When CsCl-type MgO is calculated with AFQMC, the cell volume V is 18.12 Å³ and the number of formula units Z is 1.
When Sc3GaC (space group Pm-3m, No. 221) is calculated with rev-vdW-DF2, the conventional cell volume is 88.44 Å³ and the number of atoms in the cell is 5.
When KCoBr2F (space group P21/m) is calculated with r2SCAN+U+rVV10, the unit cell volume is 232.5 Å³ and the number of formula units Z is 2.
We ran GGA-PBEsol on Ba4As2S (space group Fd-3m, No. 227) and found that its unit-cell volume is 2375 Å³ and its number of atoms in the cell is 56.
We ran r2SCAN meta-GGA on Cd4FeOTe2Se2 (space group C2, No. 5) and found that its unit-cell volume is 535.9 Å³, its number of formula units Z is 2 and its volume per atom is 26.79 Å³.
We ran GGA-PBE on Sr2SeCl2 (space group P-3m1, No. 164) and found that its unit cell volume is 160.8 Å³ and its number of atoms in the cell is 5.
We ran r2SCAN meta-GGA on Pb4Ti3TeO13 (space group R3m, No. 160) and found that its volume of the conventional unit cell (hexagonal axes, 63 atoms) is 834.1 Å³ and its volume per atom is 13.24 Å³.
When SrIn2TiO6 (space group R32, No. 155) is calculated with PET-OMat-S (machine-learned potential), the conventional cell volume (hexagonal axes, Z = 3) is 416.4 Å³.
We ran r2SCAN+U on Rb3Cu2FeCl9 (space group C2/m) and found that its unit-cell volume is 730.5 Å³ and its number of atoms in the cell is 30.
We ran r2SCAN meta-GGA on NaCaSbO4 (space group P2/c, No. 13) and found that its volume of the unit cell (14 atoms) is 220.9 Å³ and its volume per atom is 15.78 Å³.
We ran GGA-PBE on MgZnSn2O6 (space group Cm, No. 8) and found that its volume of the unit cell is 261.5 Å³ and its number of atoms in the cell is 20.
We ran r2SCAN meta-GGA on KPt2O4 (space group I41/a, No. 88) and found that its volume of the conventional unit cell (28 atoms) is 418.6 Å³.
When CuSbSe2 (space group P3m1, No. 156) is calculated with r2SCAN+rVV10, the unit-cell volume is 92.72 Å³ and the number of formula units Z is 1.
When LiAgGaAlO4 (space group Pc) is calculated with r2SCAN+rVV10, the unit-cell volume is 188.8 Å³, the number of atoms in the cell is 16 and the volume per atom is 11.80 Å³.
When YPd3Au2 (space group Cmmm, No. 65) is calculated with HSE06 hybrid DFT, the cell volume V is 225.3 Å³ and the number of formula units Z is 2.
When BaSrAuIn (space group Amm2, No. 38) is calculated with r2SCAN meta-GGA, the volume of the conventional unit cell is 283.6 Å³ and the number of formula units Z is 2.
We ran r2SCAN meta-GGA on Co3RhPd (space group Cmcm, No. 63) and found that its unit cell volume (Z = 4) is 250.2 Å³ and its volume per atom is 12.51 Å³.
We ran rVV10 on LaB4 (space group P4/mbm, No. 127) and found that its conventional cell volume is 226.2 Å³, its number of atoms in the cell is 20 and its volume per atom is 11.31 Å³.
When TlInF2 (space group Imma, No. 74) is calculated with vdW-DF-cx, the cell volume V (16 atoms) is 331.2 Å³ and the volume per atom is 20.70 Å³.
When K4H3I (space group Pm-3m, No. 221) is calculated with PET-OMAD-S (machine-learned potential), the unit-cell volume is 254.1 Å³ and the number of formula units Z is 1.
We ran Tersoff (force field) on Si7C (space group P-4m2, No. 115) and found that its unit-cell volume (Z = 1) is 137.0 Å³.
We ran PET-OMat-S (machine-learned potential) on BeCd3S4 (space group I-42m, No. 121) and found that its cell volume V is 361.1 Å³ and its number of atoms in the cell is 16.
When VSTe (space group P3m1, No. 156) is calculated with DFT-LDA (remark: doubtful), the unit cell volume is 120.2 Å³ and the number of atoms in the cell is 6.
When In4SiCS2 (space group I-42m, No. 121) is calculated with HSE06 hybrid DFT, the conventional cell volume is 379.5 Å³, the number of formula units Z is 2 and the volume per atom is 23.72 Å³.